DFT results

At the PET-OMat-S+D3(BJ) (machine-learned potential) level, trigonal Cd₂ZnSeTe₂ in P3m1 shows a volume of the conventional unit cell (Z = 1) of 182.5 Å³ and a volume per atom of 30.42 Å³.
At the PET-OMAD-S (machine-learned potential) level, trigonal AgCu in P3m1 shows a volume of the conventional unit cell of 56.78 Å³ and a number of formula units Z of 2.